Calculated properties

r²SCAN run on Ti4CrN5 in No. 166 finished: unit-cell volume (hexagonal axes, 30 atoms) = 282.4 Å³
r²SCAN run on TiRh2Zn in No. 225 finished: unit cell volume (16 atoms) = 220.9 Å³, volume per atom = 13.81 Å³
CHGNet 0.3.0 (machine-learned potential) run on cubic potassium niobium oxide finished: unit cell volume (Z = 1) = 66.80 Å³
r²SCAN run on AgPtO3 in No. 9 finished: volume of the unit cell (20 atoms) = 230.4 Å³, volume per atom = 11.52 Å³
PBE run on LaYCu2O4 in No. 12 finished: unit cell volume (16 atoms) = 271.8 Å³
HSE06 run on TiMo in No. 38 finished: unit cell volume = 252.7 Å³, number of atoms in the cell = 16
rVV10 run on C18H12N4 in No. 2 finished: unit-cell volume = 357.2 Å³, number of formula units Z = 1
r²SCAN run on ordered inverse spinel zinc orthotitanate finished: unit cell volume = 301.6 Å³, number of formula units Z = 4, volume per atom = 10.77 Å³
PET-OMAD-S (machine-learned potential) run on TiNbCu4 in Amm2 finished: cell volume V = 158.3 Å³, number of atoms in the cell = 12, volume per atom = 13.19 Å³
PBE run on ZrGe2SiO8 in No. 38 finished: unit cell volume = 493.0 Å³, number of atoms in the cell = 48
PBE run on Co6BGe4 in No. 194 finished: cell volume (22 atoms) = 277.0 Å³
PET-OMAD-S (machine-learned potential) run on Sr2Ir in No. 140 finished: volume of the conventional unit cell = 342.2 Å³, number of formula units Z = 4, volume per atom = 28.51 Å³
r²SCAN run on Sc3CoSb2 in No. 62 finished: unit cell volume (24 atoms) = 511.0 Å³
PET-MAD-S 1.6 (machine-learned potential) run on BaSr3 in Fm-3m finished: unit cell volume = 919.5 Å³, number of formula units Z = 4
PET-OMat-S (machine-learned potential) run on CdMgZnTe3 in No. 9 finished: unit cell volume = 800.5 Å³, number of formula units Z = 4
r2SCAN+rVV10 run on Tl2HgCd3Te5 in No. 8 finished: unit cell volume (Z = 2) = 749.3 Å³